First-principles data

Compound; Space group; Theory; Remark; Result
VPd5; Cmmm; optPBE-vdW; other calculations of this phase find no net moment; magnetic moment 0.92 μB per formula unit
scheelite-type sodium yttrium molybdate; I-4; HSE06 hybrid DFT; -; total magnetic moment 0.00 μB per formula unit